Within r2SCAN meta-GGA, GaIn3Sc4 (space group P4/mmm, tetragonal) is found to have a free-carrier plasma frequency of 3.58 eV, a vF,rms of 4.32 ×10⁵ m/s, an interconnect figure of merit ρλ of 18.1 ×10⁻¹⁶ Ω m², a smallest principal plasma frequency of 3.18 eV, a highest plasma frequency ωp in any direction of 3.76 eV and a resistivity × MFP along the best axis of 16.2 ×10⁻¹⁶ Ω m².

Within r²SCAN+rVV10 shifted to the HSE06 gap, BaSe4Y2 (space group Pnma, orthorhombic) is found to have a n(0) of 2.47, an electronic dielectric constant of 6.10, a refractive index at a wavelength of 589 nm of 2.65, a birefringence Δn at long wavelengths of 0.049, a Δn at 589 nm of 0.068 and a direct absorption onset at α = 1 μm⁻¹ of 2.93 eV.

Within r2SCAN meta-GGA, CaSeO4 (calcium selenate) (space group Cmce, orthorhombic) is found to have a G of 31 GPa and a Young's modulus E of 80 GPa.

Within rSCAN, V_Al[0] (site 4 of 4) in Al3AsP2 (space group P-4m2, tetragonal) (48-atom simulation cell) (remark: doubtful: the moment doesn't fit the electron count, so bands are partly filled on this k-mesh) is found to have a total spin moment ms of the cell of 0.778 Bohr magnetons and a highest spin moment of any atom of 0.083 Bohr magnetons.

Rb6BrCl2F3 (space group C2/m) was studied in r²SCAN+rVV10, where its formation energy from the elements equals -2.51 eV atom⁻¹.

Within r2SCAN meta-GGA, C4Si3Ta (space group Amm2, orthorhombic) is found to have a V/N of 11.4 Å3/atom.

Within r²SCAN+rVV10, Nb3WSe8 (space group Cm) is found to have an absolute local spin moment on W including SOC of 0.16 Bohr magnetons.

Fe2Pd3Pt (space group Cmcm, orthorhombic) was studied in r2SCAN meta-GGA (remark: elastically unstable), where its elastic stiffness constant C44 equals -7.5 GPa, its elastic stiffness constant C55 equals 72.5 GPa and its elastic stiffness constant C66 equals 74.9 GPa.